Crystal & Space group & Functional & Spin Hall conductivity in HSE06 [ħ/e S/cm] & Spin Hall conductivity in HSE06 with the spin along its own flow [ħ/e S/cm] \\
\hline
SrIrP (strontium iridium phosphide) & P2$_{1}$3 & HSE06, intrinsic part, bands filled at 300 K & 246 & 1 \\